First-principles data

| compound | symmetry | case | theory | result |
|---|---|---|---|---|
| CaPbO$_{3}$ | Cmcm | temperature: 300 | Boltzmann equation in PET-MAD, on a structure that the potential relaxed and DFT didn't | share of the lattice thermal conductivity that is tunnelling between modes at 300 K by the Boltzmann equation in a learned potential 6 %; share of the heat-carrying phonons' scattering that is by four-phonon collisions at 300 K by the Boltzmann equation in a learned potential 9 %; free path beyond which half of the heat is carried at 300 K by the Boltzmann equation in a learned potential 16.7 nm |
| CsSbO$_{2}$ | C2/c | temperature: 300 | Boltzmann equation in PET-MAD, on a structure that the potential relaxed and DFT didn't | share of the lattice thermal conductivity that is tunnelling between modes at 300 K by the Boltzmann equation in a learned potential 8 %; share of the heat-carrying phonons' scattering that is by four-phonon collisions at 300 K by the Boltzmann equation in a learned potential 20 %; free path beyond which half of the heat is carried at 300 K by the Boltzmann equation in a learned potential 8.4 nm |
| NaCo2AuO4 | P-3m1 | temperature: 300 | Boltzmann equation in PET-MAD, on a structure that the potential relaxed and DFT didn't | share of the lattice thermal conductivity that is tunnelling between modes at 300 K by the Boltzmann equation in a learned potential 0.0 %; share of the heat-carrying phonons' scattering that is by four-phonon collisions at 300 K by the Boltzmann equation in a learned potential 5 %; free path beyond which half of the heat is carried at 300 K by the Boltzmann equation in a learned potential 56.5 nm |
| CuNbS$_{2}$ | R3m | temperature: 300 | Boltzmann equation in PET-MAD, on a structure that the potential relaxed and DFT didn't | share of the lattice thermal conductivity that is tunnelling between modes at 300 K by the Boltzmann equation in a learned potential 3 %; share of the heat-carrying phonons' scattering that is by four-phonon collisions at 300 K by the Boltzmann equation in a learned potential 17 %; free path beyond which half of the heat is carried at 300 K by the Boltzmann equation in a learned potential 134.2 nm |
| LaOI | P4/nmm | temperature: 300 | Boltzmann equation in PET-MAD, on a structure that the potential relaxed and DFT didn't | share of the lattice thermal conductivity that is tunnelling between modes at 300 K by the Boltzmann equation in a learned potential 2 %; share of the heat-carrying phonons' scattering that is by four-phonon collisions at 300 K by the Boltzmann equation in a learned potential 11 %; free path beyond which half of the heat is carried at 300 K by the Boltzmann equation in a learned potential 13.2 nm |
| ThAl$_{2}$As$_{2}$Se$_{2}$ | Cccm | temperature: 300, grain: 50 | Boltzmann equation in PET-MAD, on a structure that the potential relaxed and DFT didn't | share of the lattice thermal conductivity that is tunnelling between modes at 300 K by the Boltzmann equation in a learned potential 3 %; share of the heat-carrying phonons' scattering that is by four-phonon collisions at 300 K by the Boltzmann equation in a learned potential 4 %; free path beyond which half of the heat is carried at 300 K by the Boltzmann equation in a learned potential 56.5 nm; mean lattice thermal conductivity in grains of 50 nm at 300 K by the Boltzmann equation in a learned potential 1.8 W/(m K) |
| rhombohedral GaF$_{3}$ | - | temperature: 300 | Boltzmann equation in PET-MAD, on a structure that the potential relaxed and DFT didn't | share of the lattice thermal conductivity that is tunnelling between modes at 300 K by the Boltzmann equation in a learned potential 4 %; share of the heat-carrying phonons' scattering that is by four-phonon collisions at 300 K by the Boltzmann equation in a learned potential 8 %; free path beyond which half of the heat is carried at 300 K by the Boltzmann equation in a learned potential 21.3 nm |
| Ta$_{2}$O$_{5}$ | C2/m | temperature: 300 | Boltzmann equation in PET-MAD, on a structure that the potential relaxed and DFT didn't | share of the lattice thermal conductivity that is tunnelling between modes at 300 K by the Boltzmann equation in a learned potential 6 %; share of the heat-carrying phonons' scattering that is by four-phonon collisions at 300 K by the Boltzmann equation in a learned potential 11 %; free path beyond which half of the heat is carried at 300 K by the Boltzmann equation in a learned potential 15.0 nm |